Within r²SCAN, Cr4ZnC2P (P-6m2, hexagonal) is found to have an electron occupation of the 3d subshell per chromium atom of 5.1, an E_F-referenced center of mass of the occupied Cr 3d partial DOS of -2.59 eV, an electron occupation of the 3d subshell per zinc atom of 10, an E_F-referenced center of mass of the occupied Zn 3d partial DOS of -7.21 eV, an electron occupation of the 2p subshell per carbon atom of 3.3 and an E_F-referenced center of mass of the occupied C 2p partial DOS of -4.44 eV.
Within r²SCAN, UTiO5 (C2/c, monoclinic) is found to have an effective mass of holes normal to the (100) plane of 0.70 mₑ, a b-axis hole effective mass of 9.4 mₑ and a hole mass parallel to the c-axis of 12 mₑ.
Within r²SCAN, La2YZrP4 (P2/m, monoclinic) is found to have an average QTAIM charge of La of 1.63 e, an average QTAIM charge of Y of 1.83 e, an average QTAIM charge of Zr of 1.88 e and an average QTAIM charge of P of -1.74 e.
A Ga antisite on the Pr site (Ga_Pr) in cuspidine-type Pr4Ga2O9 (site 4e at 0.17 0.62 0.57) was studied in r2SCAN with HSE06 band edges (remark: 4f levels left out), where its (2+/3+) thermodynamic transition level above the valence band edge equals 0.78 eV, its (2+/3+) thermodynamic transition level below the conduction band edge equals 4.38 eV, its (0/2+) thermodynamic transition level above the valence band edge equals 1.10 eV, its (0/2+) thermodynamic transition level below the conduction band edge equals 4.05 eV, its (2−/0) thermodynamic transition level above the valence band edge equals 4.20 eV and its (2−/0) thermodynamic transition level below the conduction band edge equals 0.96 eV.
Within r²SCAN, Ca3MgCu2 (C2/m) is found to have an ε_2 at 0.5 eV excluding the intraband (Drude) term of 104, an ε_2 at 0.75 eV excluding the intraband (Drude) term of 41, an ε_2 at 1 eV excluding the intraband (Drude) term of 22, an ε_2 at 1.25 eV excluding the intraband (Drude) term of 13, an ε_2 at 1.5 eV excluding the intraband (Drude) term of 11 and an ε_2 at 2 eV excluding the intraband (Drude) term of 7.0.
A random solid solution of LaV0.625Y0.375O3 (Pnma, orthorhombic) was studied in r2SCAN+U, where its mixing energy equals 38.2 meV atom⁻¹, its symmetric Margules parameter W equals 0.815 eV per shared site, its density ρ equals 6.26 g/cc and its excess volume over the linear Vegard interpolation between end members equals 0.8 %.
Within r²SCAN, SrAgAl (Ima2, orthorhombic) is found to have a net magnetic moment μ of 0.0 μB/atom.
CuCoMnO4 (C2221) was studied in r2SCAN+U, where its convex hull distance ΔE_hull equals 24 meV atom⁻¹ and its density ρ equals 5.57 g/cc.
Na3Y3(BO3)4 (P6_3mc, hexagonal) was studied in r²SCAN, where its highest phonon frequency ω_max equals 1409 cm-1, its maximum longitudinal phonon frequency at the Gamma point equals 1409 cm-1, its DOS-weighted average phonon frequency ω_av equals 472 cm-1, its first-moment Debye temperature equals 906 K, its largest gap in the phonon spectrum equals 242 cm-1 and its energy of zero-point lattice vibrations equals 87.9 meV atom⁻¹.
Ir3Pt2Ag (Cm, monoclinic) was studied in SevenNet-0 (machine-learned potential), where its heat of formation equals 0.1 eV per atom.
ordered Cs0.5Rb0.5RuS2 (Cm, monoclinic) was studied in HSE06, where its calculated minimum direct band gap equals 1.22 eV.
Within r2SCAN+rVV10, La4Ir2Au (R-3m, rhombohedral) is found to have a cell volume per atom of 30 A^3/atom.
Within rVV10, HfNbTe4 (P-3m1) is found to have a heat of formation of -0.5 eV per atom.
Within r²SCAN, CrNi5Al6 (Cmmm) is found to have a N_3d(E_F) of Cr in states/(eV·Cr atom) of 0.61, a N_3d(E_F) of Ni in states/(eV·Ni atom) of 0.39 and a N_3p(E_F) of Al in states/(eV·Al atom) of 0.20.
Pd5Pt4Ge4 (I4/m, tetragonal) was studied in r²SCAN, where its cell volume per atom equals 15 A^3/atom.
Ra2PBr (R-3m) was studied in r2SCAN+rVV10 shifted to the HSE06 gap, where its RI at 589 nm (polarization ⊥ c) equals 2.69 and its refractive index for 589 nm light polarised parallel to the c-axis equals 2.57.
Within HSE06, Pb5Ta4O15 (P-3c1, trigonal) is found to have a calculated minimum direct band gap of 3.94 eV.
Within OFR2, Cd2Al (Immm, orthorhombic) is found to have a N(E) within ~0.4 eV of E_F of 0.355 states/eV per atom.
Conduction-band electrons in AgSnSeF (P4/nmm, tetragonal) was studied in HSE06 + SOC, where its maximum power factor per unit relaxation time (PF/τ) at 300 K equals 35 ×10¹⁰ W/(m K² s), its maximum power factor per unit relaxation time (PF/τ) at 600 K equals 85 ×10¹⁰ W/(m K² s) and its maximum power factor per unit relaxation time (PF/τ) at 900 K equals 120 ×10¹⁰ W/(m K² s).
Sr2CaAl2Ge2 (Immm, orthorhombic) was studied in r²SCAN, where its hyperbolic spectral bandwidth Δ(ħω) equals 0.47 eV and its average imaginary part of the interband relative permittivity (800–2500 nm) equals 7.5.
Within r²SCAN, MoRh6Pd (P4/mmm, tetragonal) is found to have a ratio of absorption cross-section to particle volume for a small sphere suspended in water at wavelengths of 400 to 700 nm of 6.8 μm²/μm³ and a ratio of absorption cross-section to particle volume for a small sphere suspended in water at wavelengths of 700 to 1350 nm of 2.0 μm²/μm³.
Within HSE06 + SOC, Si0.375Ge0.625/Si0.34375Ge0.625Sn0.03125, pseudomorphic on Si0.34375Ge0.625Sn0.03125(001) is found to have a conduction band lineup (Si0.34375Ge0.625Sn0.03125 measured from Si0.375Ge0.625) of 0.0806 eV, a valence band lineup (Si0.375Ge0.625 measured from Si0.34375Ge0.625Sn0.03125) of -0.0516 eV, a calculated band gap E_g of Si0.375Ge0.625 of 0.850 eV and a calculated band gap E_g of Si0.34375Ge0.625Sn0.03125 of 0.879 eV.
Within r2SCAN+rVV10, Zr2Te3 (C2/m, monoclinic) is found to have a G-modulus of 34.7 GPa, a Young's modulus E of 86.1 GPa, a negative ratio of transverse to axial strain of 0.24, a density ρ of 6.67 g/cc, a bulk modulus −V(∂P/∂V) of 55.5 GPa and a universal elastic anisotropy index of 0.98.
Conduction-band electrons in K2ZnH4 (Pnma, orthorhombic) was studied in HSE06 + SOC, where its thermopower at 600 K for a doping level of 1e+18 cm⁻³ equals -661 uV/K, its thermopower at 600 K for a doping level of 1e+19 cm⁻³ equals -463 uV/K, its thermopower at 600 K for a doping level of 1e+20 cm⁻³ equals -267 uV/K and its thermopower at 600 K for a doping level of 1e+21 cm⁻³ equals -93 uV/K.
HgBiSb (C2/m, monoclinic) was studied in r2SCAN+rVV10, where its closest Hg–Sb contact distance equals 2.93 Å and its closest Bi–Sb contact distance equals 3.00 Å.
Rb5CuSb2 (R-3m, rhombohedral) was studied in HSE06, where its G_VRH equals 4.92 GPa, its Hill Young's modulus E_H equals 13.36 GPa, its elastic stiffness constant C11 equals 28.55 GPa, its elastic stiffness constant C12 equals 12.91 GPa, its elastic stiffness constant C13 equals 4.62 GPa and its elastic stiffness constant C33 equals 38.64 GPa.
CeMn2Si2 (I4/mmm, tetragonal) was studied in r²SCAN, where its smallest silicon–silicon separation d_min equals 2.45 Å, its closest Mn–Si contact distance equals 2.49 Å and its closest Ce–Si contact distance equals 3.17 Å.
K2SiCl6 (Fm-3m, cubic) (on the lattice of Rb2SiCl6) was studied in HSE06, where its calculated direct gap E_g,dir equals 4.737 eV.
RhPd3 (Pmmn, orthorhombic) was studied in MS-B86bl, where its net magnetic moment μ equals 0.0 μB/atom.
Within optB86b-vdW, CdRe2O8 (P-3m1) is found to have a heat of formation of -1.7 eV per atom.
Within r2SCAN + SOC, conduction-band electrons in Ba3Ga4O9 (P-1, triclinic) is found to have a maximum power factor per unit relaxation time (PF/τ) at 300 K of 2.6 ×10¹⁰ W/(m K² s), a maximum power factor per unit relaxation time (PF/τ) at 600 K of 7.2 ×10¹⁰ W/(m K² s) and a maximum power factor per unit relaxation time (PF/τ) at 900 K of 13 ×10¹⁰ W/(m K² s).
Li4(O2)F2 (P6_3/mmc, hexagonal) was studied in HSE06, where its calculated minimum direct band gap equals 5.18 eV.